Simulation summary

At the r2SCAN meta-GGA level, the (3-2-12) surface of ZrTi6N7 (R-3) shows a surface energy γ of 1.48 J m-2.
At the DFT-LDA level, trigonal Ag1 H6 Ir1 Li2 (P-3m1) shows an electron effective mass m* of 0.48 mₑ.